At the r2SCAN+rVV10 level, Ta2S5 [Pm] shows a magnetic moment of 0.1 μB/formula unit. According to MVS, VZrPt<sub>2</sub>S<sub>8</sub> [P3m1, no. 156] (remark: another spin order may be lower) has a magnetic moment of 1.04 μB/formula unit. According to r2SCAN, Sc<sub>2</sub>Se<sub>3</sub> [R-3, no. 148] has a magnetic moment of 0.00 μB/formula unit. At the r2SCAN level, Sc<sub>4</sub>ZrN<sub>2</sub> [Immm, no. 71] shows a magnetic moment of 0.00 μB/formula unit. At the r2SCAN+rVV10 level, AgIn<sub>5</sub>Te<sub>8</sub> [P-42m, no. 111] shows a magnetic moment of 0.00 μB/formula unit. At the r2SCAN+rVV10 level, BiTh3Te2 [P-3m1] shows a magnetic moment of 0.00 μB/formula unit. According to r2SCAN, NbFeGa<sub>2</sub> [Pbam, no. 55] has a magnetic moment of 0.00 μB/formula unit. At the r2SCAN level, NaLaGeS<sub>4</sub> [P2<sub>1</sub>/m, no. 11] shows a magnetic moment of 0.00 μB/formula unit. At the r2SCAN+rVV10 level, Cs2BiInI6 [Fm-3m] shows a magnetic moment of 0.00 μB/formula unit. At the r2SCAN level, Co2FeAl [Fm-3m] shows a magnetic moment of 5.02 μB/formula unit. According to r2SCAN+rVV10, Mn<sub>2</sub>RhTe<sub>6</sub> [P-31m, no. 162] has a magnetic moment of 0.00 μB/formula unit. According to PBEsol+SOC, Sc<sub>2</sub>CrNi<sub>9</sub> [P4/mmm, no. 123] (remark: another spin order may be lower) has a magnetic moment of 0.86 μB/formula unit. At the HSE06 level, Cs<sub>2</sub>FeF<sub>6</sub> [I4/mmm, no. 139] shows a magnetic moment of 4.00 μB/formula unit. At the r2SCAN+rVV10 level, YPd3S4 [Pm-3n] shows a magnetic moment of 0.00 μB/formula unit. At the r2SCAN level, MoFeNi<sub>14</sub> [P4/mmm, no. 123] shows a magnetic moment of 10.95 μB/formula unit. At the r2SCAN level, Ti<sub>3</sub>CdC<sub>2</sub> MAX phase shows a magnetic moment of 0.00 μB/formula unit. According to r2SCAN, ScTi<sub>2</sub>Ni<sub>4</sub>Pd<sub>5</sub> [P4/mmm, no. 123] has a magnetic moment of 0.00 μB/formula unit. At the r2SCAN level, ScNiB<sub>4</sub> [Cmmm, no. 65] shows a magnetic moment of 0.00 μB/formula unit. According to r2SCAN, ZrSi<sub>6</sub> [Cmcm, no. 63] has a magnetic moment of 0.00 μB/formula unit. At the PBE level, NiIr5Cu4 [P4/n] shows a magnetic moment of 0.00 μB/formula unit. According to r2SCAN, calcium ferrite (CaFe<sub>2</sub>O<sub>4</sub>) has a magnetic moment of 0.00 μB/formula unit. At the r2SCAN+rVV10 level, Ag<sub>2</sub>MgSnS<sub>4</sub> [I-4, no. 82] shows a magnetic moment of 0.00 μB/formula unit. At the r2SCAN level, CeRuCu [Pnma, no. 62] shows a magnetic moment of 0.00 μB/formula unit. At the TASK level, CrSCl [Pmmn, no. 59] shows a magnetic moment of 3.0 μB/formula unit.